First-principles data

compound & symmetry & theory & result \\
\hline
tetragonal HgBeS$_2$ (mercury beryllium sulfide) & I$\bar{4}$2d & the study of doping limits (r2SCAN+rVV10, against HSE06's band edges) & n-type doping limit below the conduction-band bottom 0.52 eV; p-type doping limit above the valence-band top -0.08 eV \\
CaLaAlO4 & I4mm & the study of doping limits (r2SCAN, against HSE06's band edges) & n-type doping limit below the conduction-band bottom 0.05 eV; p-type doping limit above the valence-band top 1.26 eV \\
LiInGeO4 & Pnma & the study of doping limits (r2SCAN, against HSE06's band edges) & n-type doping limit below the conduction-band bottom -0.42 eV \\
monoclinic CdCu$_2$SiSe$_3$S & Cm & the study of doping limits (r2SCAN, against HSE06's band edges) & n-type doping limit below the conduction-band bottom 0.76 eV; p-type doping limit above the valence-band top 0.13 eV; lower doping limit 0.13 eV \\
NaGaTe2 & I4/mcm, #140 & the study of doping limits (r2SCAN, against HSE06's band edges) & n-type doping limit below the conduction-band bottom 0.079 eV; p-type doping limit above the valence-band top -0.13 eV \\
Ca3N2 & Ia-3 & the study of doping limits (r2SCAN, against HSE06's band edges) & n-type doping limit below the conduction-band bottom -1.06 eV; p-type doping limit above the valence-band top 0.59 eV; lower doping limit -1.06 eV \\
chalcopyrite SnZnAs$_2$ & I$\bar{4}$2d & the study of doping limits (r2SCAN+rVV10, against HSE06's band edges) & n-type doping limit below the conduction-band bottom -0.28 eV; p-type doping limit above the valence-band top -0.28 eV \\
monoclinic GeW$_2$O$_8$ & P2/c & the study of doping limits (r2SCAN, against HSE06's band edges) & n-type doping limit below the conduction-band bottom 0.06 eV; p-type doping limit above the valence-band top 2.13 eV \\
monoclinic Sr$_2$Ag$_2$ZrS$_5$ (strontium silver zirconium sulfide) & C2/m & the study of doping limits (r2SCAN, against HSE06's band edges) & n-type doping limit below the conduction-band bottom 0.17 eV \\
tetragonal BeCu$_2$GeTe$_4$ & I$\bar{4}$ & the study of doping limits (r2SCAN, against HSE06's band edges) & n-type doping limit below the conduction-band bottom 0.19 eV; p-type doping limit above the valence-band top -0.15 eV \\
orthorhombic Cs$_2$HfO$_3$ (cesium hafnium oxide) & Cmcm & the study of doping limits (r2SCAN, against HSE06's band edges) & n-type doping limit below the conduction-band bottom 0.86 eV \\
Ag2HgSnTe4 & I-42m, #121 & the study of doping limits (r2SCAN, against HSE06's band edges) & n-type doping limit below the conduction-band bottom -0.24 eV; p-type doping limit above the valence-band top 0.00 eV \\
hexagonal GaInO$_3$ & - & the study of doping limits (r2SCAN+rVV10, against HSE06's band edges) & n-type doping limit below the conduction-band bottom -1.61 eV; p-type doping limit above the valence-band top 1.11 eV \\